Simulation summary

Cr5 Ge1 V6 (space group Immm, #71) by r2SCAN => E_above_hull 71 meV/atom, E_coh 4.18 eV per atom, DOS at E_F 0.75 per eV per atom, γ_band 21.1 mJ/(mol K²), mass per unit volume 6.87 g cm⁻³
Ag3ThI8 (space group R-3m) by r2SCAN+rVV10 => E_above_hull 28 meV/atom, E_coh 2.98 eV per atom, DOS at E_F 0.70 per eV per atom, γ_band 19.7 mJ/(mol K²), mass per unit volume 5.98 g cm⁻³, formation energy per atom including spin-orbit coupling -0.682 eV per atom
RuNiPt6 (space group I4/mmm) by PBEsol+DMFT => Sommerfeld coefficient γ 40.272 mJ/(mol K²)
Co5Al4Ge (space group P4/mmm), +1% uniaxial strain along [001], other dimensions held by PBEsol+DMFT => Sommerfeld coefficient γ 27.28 mJ/(mol K²)
Ge2 La2 Nb1 Ti1 (space group P-4m2, #115), (001) biaxial strain, ε = -1% by PBEsol+DMFT => Sommerfeld coefficient γ 17.628 mJ/(mol K²)
Sc3Ni7Si4 (space group C2/m) by r2SCAN => E_above_hull 48 meV/atom, E_coh 5.27 eV per atom, DOS at E_F 0.57 per eV per atom, γ_band 18.8 mJ/(mol K²), mass per unit volume 5.93 g cm⁻³
Fe1 Ga1 Ru1 Ti1 (space group I-4m2, #119) by r2SCAN => E_above_hull 89 meV/atom, E_coh 5.05 eV per atom, DOS at E_F 0.27 per eV per atom, γ_band 2.52 mJ/(mol K²), mass per unit volume 8.51 g cm⁻³
Ge1 La1 N1 Ni2(100) slab (space group Cmcm, #63), 5.5 Å thick layer by PBEsol+DMFT => Sommerfeld coefficient γ 6.205 mJ/(mol K²)
amorphous Al-Si-O (cation ratio Al:Si = 65:35) by r2SCAN+rVV10 (remark: a learned potential made the glass) => vibrational entropy S_vib at 300 K 1.61 k_B per atom, zero-point energy per atom 96.3 meV/atom
CaFePdGe2 (space group I-4m2) by r2SCAN => E_above_hull 61 meV/atom, E_coh 4.22 eV per atom, DOS at E_F 0.42 per eV per atom, γ_band 5.00 mJ/(mol K²), mass per unit volume 6.35 g cm⁻³
K1 Nd1 Te4 (space group P4/nbm, #125) by r2SCAN+rVV10 => constant-volume heat capacity (Cv, 50 K) 82.8 J/(mol K), constant-volume heat capacity (Cv, 100 K) 124.8 J/(mol K), constant-volume heat capacity (Cv, 200 K) 142.8 J/(mol K), constant-volume heat capacity (Cv, 298 K) 146.4 J/(mol K), constant-volume heat capacity (Cv, 600 K) 148.8 J/(mol K), constant-volume heat capacity (Cv, 1000 K) 149.4 J/(mol K)
Au11 Ba1 In1 (space group C2/m, #12) by r2SCAN => E_above_hull 21 meV/atom, E_coh 3.49 eV per atom, DOS at E_F 0.28 per eV per atom, γ_band 8.6 mJ/(mol K²), mass per unit volume 15.37 g cm⁻³, formation energy per atom including spin-orbit coupling -0.245 eV per atom